[r2SCAN+SOC] Hf2CSn (space group R3m, #160), (11-20) surface, 9.9 Å film (remark: doubtful: it includes the strain energy of another functional's geometry): surface energy = 2.13 J/m2
[r2SCAN+U] PuEuBa2O6 (space group P2_1/c, #14): field gradient Vzz (Ba) = -7.32 ×10²¹ V/m², field gradient's asymmetry (Ba) = 0.23, quadrupole coupling size (Ba) = 41.7 MHz, highest NQR line (Ba) = 21.1 MHz
[HSE06] CoSr2RaO5 (space group I4/mcm, #140): computed least direct gap = 1.55 eV, computed band gap with spin-orbit coupling = 1.52 eV
[r2SCAN] AlMn4Ta3 (space group P4/mmm, #123): mean Bader basin volume (Ta) = 15.3 Å³, mean Bader basin volume (Mn) = 14.4 Å³, mean Bader basin volume (Al) = 13.1 Å³
[r2SCAN+rVV10] Tl2Nb3Br9 (space group C2/m), at 600 K: cubic forces at classical thermal displacements percent of harmonic = 25, four phonon percent of heat carrying phonons scattering = 24, tunnelling percent of conductivity = 50
[r2SCAN] MgMnZn4 (space group F-43m): colour CIELAB (L*) = 84, colour CIELAB (a*) = 0.00, colour CIELAB (b*) = 1, colour CIELAB (C*) = 1
[r2SCAN+rVV10] C14H16O2 (space group P2_1, #4): hole mass (along [10−1]) = 3.5 m_e, hole mass (along b) = 7.7 m_e, hole mass (at 26° from [101]) = 30 m_e
[r2SCAN+U] FeTi5P6O24 (space group P1, #1): field gradient Vzz (Fe) = -17.1 ×10²¹ V/m², field gradient's asymmetry (Fe) = 0.44
[r2SCAN] Cu10MgSr (space group Pmmm, #47): energy of formation = -0.03 eV/atom
[r2SCAN+U+rVV10] CrCaRbCl6 (space group P-31c, #163): mean Bader basin volume (Rb) = 28.6 Å³, mean Bader basin volume (Ca) = 13.2 Å³, mean Bader basin volume (Cr) = 9.2 Å³, mean Bader basin volume (Cl) = 33.1 Å³
[r2SCAN+rVV10] RbHgCl3 (space group C2/m): computed least direct gap with spin-orbit coupling = 3.11 eV
[r2SCAN] Rh4Cu3CaO12 (space group Im-3, #204): states at the Fermi level per eV per atom of its element (Ca 3d) = 0.010, states at the Fermi level per eV per atom of its element (Cu 3d) = 0.22, states at the Fermi level per eV per atom of its element (Rh 4d) = 1.14, states at the Fermi level per eV per atom of its element (O 2p) = 0.34